First-principles data

[r2SCAN] Ti2C in Pbcn: ω_p = 2.47 eV, Fermi-surface rms average of v_F = 2.17 ×10⁵ m/s, ρλ = 18.9 ×10⁻¹⁶ Ω m², lowest plasma frequency ω_p = 1.97 eV, largest intraband plasma frequency = 2.83 eV, ρλ product along the best axis = 15.8 ×10⁻¹⁶ Ω m²
[r2SCAN] Pd3CuAl4 in #123: ω_p = 6.94 eV, Fermi-surface rms average of v_F = 9.97 ×10⁵ m/s, ρλ = 10.3 ×10⁻¹⁶ Ω m², lowest plasma frequency ω_p = 6.47 eV, largest intraband plasma frequency = 7.16 eV, ρλ product along the best axis = 9.73 ×10⁻¹⁶ Ω m²
[r2SCAN] Sr2MnPd4Ge3 in #115: ω_p = 3.23 eV, Fermi-surface rms average of v_F = 4.34 ×10⁵ m/s, ρλ = 21.6 ×10⁻¹⁶ Ω m², lowest plasma frequency ω_p = 1.79 eV, largest intraband plasma frequency = 3.75 eV, ρλ product along the best axis = 16.3 ×10⁻¹⁶ Ω m²
[r2SCAN] La2Pd6Ge in R-3m: ω_p = 3.78 eV, Fermi-surface rms average of v_F = 5.24 ×10⁵ m/s, ρλ = 19.4 ×10⁻¹⁶ Ω m², lowest plasma frequency ω_p = 3.20 eV, largest intraband plasma frequency = 4.74 eV, ρλ product along the best axis = 13.2 ×10⁻¹⁶ Ω m²
[r2SCAN+rVV10] SrGaBi in Pnma: ω_p = 1.10 eV, Fermi-surface rms average of v_F = 4.37 ×10⁵ m/s, ρλ = 198 ×10⁻¹⁶ Ω m², lowest plasma frequency ω_p = 0.65 eV, largest intraband plasma frequency = 1.58 eV, ρλ product along the best axis = 104 ×10⁻¹⁶ Ω m²
[r2SCAN] Am in #194: ω_p = 2.41 eV, Fermi-surface rms average of v_F = 2.74 ×10⁵ m/s, ρλ = 24.6 ×10⁻¹⁶ Ω m², lowest plasma frequency ω_p = 2.29 eV, largest intraband plasma frequency = 2.64 eV, ρλ product along the best axis = 23.4 ×10⁻¹⁶ Ω m²
[r2SCAN+U] BiPuO4 in I41/amd: ω_p = 2.25 eV, Fermi-surface rms average of v_F = 3.17 ×10⁵ m/s, ρλ = 31.8 ×10⁻¹⁶ Ω m², lowest plasma frequency ω_p = 1.44 eV, largest intraband plasma frequency = 2.56 eV, ρλ product along the best axis = 24.2 ×10⁻¹⁶ Ω m²
[r2SCAN] ZnCrIrO6 in P42nm: ω_p = 0.51 eV, Fermi-surface rms average of v_F = 1.17 ×10⁵ m/s, ρλ = 251 ×10⁻¹⁶ Ω m², lowest plasma frequency ω_p = 0.23 eV, largest intraband plasma frequency = 0.60 eV, ρλ product along the best axis = 185 ×10⁻¹⁶ Ω m²
[r2SCAN] Ni2Cu3Au2 in #12: ω_p = 5.02 eV, Fermi-surface rms average of v_F = 5.48 ×10⁵ m/s, ρλ = 11.6 ×10⁻¹⁶ Ω m², lowest plasma frequency ω_p = 4.67 eV, largest intraband plasma frequency = 5.34 eV, ρλ product along the best axis = 10.5 ×10⁻¹⁶ Ω m²
[r2SCAN] NbIrB3 in #63: ω_p = 4.43 eV, Fermi-surface rms average of v_F = 5.44 ×10⁵ m/s, ρλ = 14.7 ×10⁻¹⁶ Ω m², lowest plasma frequency ω_p = 3.14 eV, largest intraband plasma frequency = 5.22 eV, ρλ product along the best axis = 11.0 ×10⁻¹⁶ Ω m²
[r2SCAN] Ca3Mg3Ga8 in Immm: ω_p = 4.15 eV, Fermi-surface rms average of v_F = 6.86 ×10⁵ m/s, ρλ = 21.5 ×10⁻¹⁶ Ω m², lowest plasma frequency ω_p = 2.93 eV, largest intraband plasma frequency = 5.06 eV, ρλ product along the best axis = 16.1 ×10⁻¹⁶ Ω m²
[r2SCAN] Ti4AsTe5 in C2/m: ω_p = 2.02 eV, Fermi-surface rms average of v_F = 2.93 ×10⁵ m/s, ρλ = 37.0 ×10⁻¹⁶ Ω m², lowest plasma frequency ω_p = 1.16 eV, largest intraband plasma frequency = 2.87 eV, ρλ product along the best axis = 18.6 ×10⁻¹⁶ Ω m²